DFT results

| Crystal | Symmetry | Method | Remark | Result |
|---|---|---|---|---|
| CsO8P2W | C2/m | r2SCAN+U shifted to the HSE06 gap | - | calculated onset–gap separation (E_onset − E_gap) 0.12 eV; direct absorption edge (α = 10 μm⁻¹) 3.45 eV; direct absorption coefficient at 589 nm 1.1 per μm; theoretical maximum power conversion efficiency of a 0.5 μm thick solar cell from direct absorption 11.3 % |
| AlGaIn2Te4 | C2 | r2SCAN+rVV10 shifted to the HSE06 gap | - | calculated onset–gap separation (E_onset − E_gap) 0.17 eV; direct absorption edge (α = 10 μm⁻¹) 1.31 eV; direct absorption coefficient at 589 nm 25 per μm; theoretical maximum power conversion efficiency of a 0.5 μm thick solar cell from direct absorption 23.4 % |
| MnNdRbTe3 | Cmcm | r2SCAN+rVV10 shifted to the HSE06 gap | 4f levels left out | calculated onset–gap separation (E_onset − E_gap) 0.25 eV; direct absorption edge (α = 10 μm⁻¹) 2.54 eV; direct absorption coefficient at 589 nm 0.00 per μm; theoretical maximum power conversion efficiency of a 0.5 μm thick solar cell from direct absorption 14.0 % |
| GeNa2Se4Zn | I-4 | r2SCAN+rVV10 shifted to the HSE06 gap | - | calculated onset–gap separation (E_onset − E_gap) 0.11 eV; direct absorption edge (α = 10 μm⁻¹) 3.39 eV; direct absorption coefficient at 589 nm 0.00 per μm; theoretical maximum power conversion efficiency of a 0.5 μm thick solar cell from direct absorption 7.5 % |
| AsBrCF6NS3 | P-1 | r2SCAN+rVV10 shifted to the HSE06 gap | - | calculated onset–gap separation (E_onset − E_gap) 0.13 eV; direct absorption edge (α = 10 μm⁻¹) 1.57 eV; direct absorption coefficient at 589 nm 0.00 per μm |
| Cs2CuSe4V | Fddd | r2SCAN+rVV10 shifted to the HSE06 gap | - | calculated onset–gap separation (E_onset − E_gap) 0.38 eV; direct absorption edge (α = 10 μm⁻¹) 2.50 eV; direct absorption coefficient at 589 nm 0.00 per μm; theoretical maximum power conversion efficiency of a 0.5 μm thick solar cell from direct absorption 12.6 % |
| thallium arsenic selenide | R3m | r2SCAN+rVV10 shifted to the HSE06 gap | - | calculated onset–gap separation (E_onset − E_gap) 0.29 eV; direct absorption edge (α = 10 μm⁻¹) 2.09 eV; direct absorption coefficient at 589 nm 10 per μm; theoretical maximum power conversion efficiency of a 0.5 μm thick solar cell from direct absorption 26.2 % |
| NaGa4I5 | I4/m | r2SCAN+rVV10 shifted to the HSE06 gap | - | calculated onset–gap separation (E_onset − E_gap) 0.03 eV; direct absorption edge (α = 10 μm⁻¹) 2.77 eV; direct absorption coefficient at 589 nm 0.00 per μm; theoretical maximum power conversion efficiency of a 0.5 μm thick solar cell from direct absorption 16.8 % |
| ClH2Y | R-3m | r2SCAN+rVV10 shifted to the HSE06 gap | - | calculated onset–gap separation (E_onset − E_gap) 0.20 eV; direct absorption edge (α = 10 μm⁻¹) 2.69 eV; direct absorption coefficient at 589 nm 0.00 per μm; theoretical maximum power conversion efficiency of a 0.5 μm thick solar cell from direct absorption 8.6 % |
| zirconium(IV) nitride | R-3m | r2SCAN shifted to the HSE06 gap | - | calculated onset–gap separation (E_onset − E_gap) 0.29 eV; direct absorption edge (α = 10 μm⁻¹) 3.29 eV; direct absorption coefficient at 589 nm 0.36 per μm; theoretical maximum power conversion efficiency of a 0.5 μm thick solar cell from direct absorption 15.0 % |
| Cl8In2NpPb | P2/m | r2SCAN+rVV10 shifted to the HSE06 gap | - | calculated onset–gap separation (E_onset − E_gap) 0.14 eV; direct absorption edge (α = 10 μm⁻¹) 1.99 eV; direct absorption coefficient at 589 nm 8.1 per μm; theoretical maximum power conversion efficiency of a 0.5 μm thick solar cell from direct absorption 21.3 % |
| C11H9ClN2O4 | P-1 | r2SCAN+rVV10 shifted to the HSE06 gap | - | calculated onset–gap separation (E_onset − E_gap) 0.05 eV; direct absorption edge (α = 10 μm⁻¹) 2.41 eV; direct absorption coefficient at 589 nm 0.00 per μm; theoretical maximum power conversion efficiency of a 0.5 μm thick solar cell from direct absorption 17.7 % |
| Mn3O2F4 | P-1 | r2SCAN+U shifted to the HSE06 gap | - | calculated onset–gap separation (E_onset − E_gap) 0.03 eV; direct absorption edge (α = 10 μm⁻¹) 1.92 eV; theoretical maximum power conversion efficiency of a 0.5 μm thick solar cell from direct absorption 30.5 % |
| Bi4O5I2 | P21 | r2SCAN shifted to the HSE06 gap + spin-orbit coupling | - | calculated onset–gap separation (E_onset − E_gap) 0.13 eV; direct absorption edge (α = 10 μm⁻¹) 3.15 eV; direct absorption coefficient at 589 nm 0.00 per μm; theoretical maximum power conversion efficiency of a 0.5 μm thick solar cell from direct absorption 8.2 % |
| LiCuGa2Te4 | I-4 | r2SCAN+rVV10 shifted to the HSE06 gap | - | calculated onset–gap separation (E_onset − E_gap) 0.13 eV; direct absorption edge (α = 10 μm⁻¹) 2.46 eV; direct absorption coefficient at 589 nm 3.1 per μm; theoretical maximum power conversion efficiency of a 0.5 μm thick solar cell from direct absorption 22.6 % |
| BaCoNpO5 | C2/c | r2SCAN+U shifted to the HSE06 gap | - | calculated onset–gap separation (E_onset − E_gap) 0.92 eV; direct absorption edge (α = 10 μm⁻¹) 3.70 eV; direct absorption coefficient at 589 nm 0.00 per μm; theoretical maximum power conversion efficiency of a 0.5 μm thick solar cell from direct absorption 1.2 % |
| Bi2Ca2Se5 | P-3m1 | r2SCAN+rVV10 shifted to the HSE06 gap | - | calculated onset–gap separation (E_onset − E_gap) 0.49 eV; direct absorption edge (α = 10 μm⁻¹) 2.43 eV; direct absorption coefficient at 589 nm 1.9 per μm; theoretical maximum power conversion efficiency of a 0.5 μm thick solar cell from direct absorption 20.8 % |
| C10H14MnN4O8 | P-1 | r2SCAN+rVV10 shifted to the HSE06 gap | - | calculated onset–gap separation (E_onset − E_gap) 0.14 eV; direct absorption edge (α = 10 μm⁻¹) 5.92 eV; direct absorption coefficient at 589 nm 0.00 per μm; theoretical maximum power conversion efficiency of a 0.5 μm thick solar cell from direct absorption 4.6 % |
| CrMn2O12P3 | C2/c | r2SCAN+U shifted to the HSE06 gap | - | calculated onset–gap separation (E_onset − E_gap) 0.20 eV; direct absorption edge (α = 10 μm⁻¹) 3.14 eV; direct absorption coefficient at 589 nm 0.00 per μm; theoretical maximum power conversion efficiency of a 0.5 μm thick solar cell from direct absorption 7.8 % |
| PbPuTiO6 | P-31c | r2SCAN shifted to the HSE06 gap | - | calculated onset–gap separation (E_onset − E_gap) 0.45 eV; direct absorption edge (α = 10 μm⁻¹) 2.95 eV; direct absorption coefficient at 589 nm 0.00 per μm; theoretical maximum power conversion efficiency of a 0.5 μm thick solar cell from direct absorption 12.5 % |
| Ag2GeO6Te | R3 | r2SCAN shifted to the HSE06 gap | - | calculated onset–gap separation (E_onset − E_gap) 0.75 eV; direct absorption edge (α = 10 μm⁻¹) 4.27 eV; direct absorption coefficient at 589 nm 0.44 per μm; theoretical maximum power conversion efficiency of a 0.5 μm thick solar cell from direct absorption 11.7 % |
| Br8Ga2NpPb | P2/m | r2SCAN+rVV10 shifted to the HSE06 gap | - | calculated onset–gap separation (E_onset − E_gap) 0.07 eV; direct absorption edge (α = 10 μm⁻¹) 1.62 eV; direct absorption coefficient at 589 nm 5.4 per μm; theoretical maximum power conversion efficiency of a 0.5 μm thick solar cell from direct absorption 27.4 % |
| CoCuFrS2 | I-4m2 | r2SCAN shifted to the HSE06 gap | - | calculated onset–gap separation (E_onset − E_gap) 0.44 eV; direct absorption edge (α = 10 μm⁻¹) 2.72 eV; direct absorption coefficient at 589 nm 0.00 per μm; theoretical maximum power conversion efficiency of a 0.5 μm thick solar cell from direct absorption 8.8 % |
| CsRbLi4Sb2 | Pmm2 | r2SCAN+rVV10 shifted to the HSE06 gap | - | calculated onset–gap separation (E_onset − E_gap) 0.56 eV; direct absorption edge (α = 10 μm⁻¹) 2.42 eV; direct absorption coefficient at 589 nm 2.3 per μm; theoretical maximum power conversion efficiency of a 0.5 μm thick solar cell from direct absorption 19.2 % |
| AgCuSe3Zr | Cmcm | r2SCAN shifted to the HSE06 gap | - | calculated onset–gap separation (E_onset − E_gap) 0.11 eV; direct absorption edge (α = 10 μm⁻¹) 1.96 eV; direct absorption coefficient at 589 nm 18 per μm; theoretical maximum power conversion efficiency of a 0.5 μm thick solar cell from direct absorption 26.2 % |
| cobalt dioxide | C2/m | r2SCAN+U+rVV10 shifted to the HSE06 gap | - | calculated onset–gap separation (E_onset − E_gap) 0.66 eV; direct absorption edge (α = 10 μm⁻¹) 2.89 eV; direct absorption coefficient at 589 nm 0.00 per μm; theoretical maximum power conversion efficiency of a 0.5 μm thick solar cell from direct absorption 4.9 % |
| CuO4P | Cc | r2SCAN+rVV10 shifted to the HSE06 gap | - | calculated onset–gap separation (E_onset − E_gap) 0.35 eV; direct absorption edge (α = 10 μm⁻¹) 2.61 eV; direct absorption coefficient at 589 nm 0.00 per μm; theoretical maximum power conversion efficiency of a 0.5 μm thick solar cell from direct absorption 10.5 % |
| LiPb2GaBr6 | R3 | r2SCAN shifted to the HSE06 gap + spin-orbit coupling | - | calculated onset–gap separation (E_onset − E_gap) 0.29 eV; direct absorption edge (α = 10 μm⁻¹) 3.36 eV; direct absorption coefficient at 589 nm 0.00 per μm; theoretical maximum power conversion efficiency of a 0.5 μm thick solar cell from direct absorption 10.2 % |
| C12H16Cu3N16O2 | C2/m | r2SCAN+rVV10 shifted to the HSE06 gap | - | calculated onset–gap separation (E_onset − E_gap) 0.01 eV; direct absorption edge (α = 10 μm⁻¹) 2.55 eV; direct absorption coefficient at 589 nm 0.00 per μm; theoretical maximum power conversion efficiency of a 0.5 μm thick solar cell from direct absorption 7.5 % |
| Ba6Ge2O | P2_1/c | r2SCAN shifted to the HSE06 gap | - | calculated onset–gap separation (E_onset − E_gap) 0.23 eV; direct absorption edge (α = 10 μm⁻¹) 1.09 eV; direct absorption coefficient at 589 nm 64 per μm; theoretical maximum power conversion efficiency of a 0.5 μm thick solar cell from direct absorption 7.1 % |
| BrCeCl4Na | C2/m | r2SCAN+rVV10 shifted to the HSE06 gap | - | calculated onset–gap separation (E_onset − E_gap) 0.17 eV; direct absorption edge (α = 10 μm⁻¹) 2.92 eV; direct absorption coefficient at 589 nm 0.00 per μm; theoretical maximum power conversion efficiency of a 0.5 μm thick solar cell from direct absorption 7.5 % |
| BaCuF6 | P-1 | r2SCAN shifted to the HSE06 gap | - | calculated onset–gap separation (E_onset − E_gap) 0.11 eV; direct absorption edge (α = 10 μm⁻¹) 2.60 eV; direct absorption coefficient at 589 nm 2.5 per μm; theoretical maximum power conversion efficiency of a 0.5 μm thick solar cell from direct absorption 15.8 % |